DFT results

At the DFT (r2SCAN) level, SnOs3Mg8H18 in Pm-3m shows a unit cell volume (30 atoms) of 294.0 Å³.
At the MACE-MPA-0 (machine-learned potential) level, Zn3CaO4 in Amm2 shows a volume of the unit cell (16 atoms) of 228.3 Å³ and a volume per atom of 14.27 Å³.
At the MACE-MPA-0 (machine-learned potential) level, TiScGe4 in Amm2 shows a cell volume (12 atoms) of 207.0 Å³.
According to DFT (r2SCAN), AuPtCa2 in Fm-3m has a conventional cell volume (16 atoms) of 353.9 Å³.
At the DFT (r2SCAN) level, Ti2CF2 in P-3m1 shows a cell volume V (Z = 1) of 57.40 Å³.
At the GFN1-xTB (tight binding) level, PbSn2Si5 in Cmm2 shows a unit-cell volume (Z = 2) of 410.3 Å³.
At the DFT (PBEsol) level, lithium gallium telluride in P-4m2 shows a volume of the unit cell of 115.6 Å³ and a number of atoms in the cell of 4.
At the DFT (r2SCAN) level, magnesium selenide in P4_2/mnm shows a unit cell volume (Z = 4) of 219.2 Å³.
According to r²SCAN+rVV10, niobium dioxide bromide in P2_1/m has a unit cell volume (8 atoms) of 138.4 Å³.
According to r²SCANh, Cu2Li4Se3 in Imm2 has a volume of the unit cell (Z = 2) of 301.7 Å³ and a volume per atom of 16.76 Å³.
At the PET-OMAD-S (machine-learned potential) level, ordered ZnS0.8Se0.2 in Cm shows a volume of the unit cell (20 atoms) of 396.2 Å³.
According to DFT (PBEsol), fluorite-type SnO2 in Fm-3m has a conventional cell volume of 130.6 Å³, a number of formula units Z of 4 and a volume per atom of 10.89 Å³.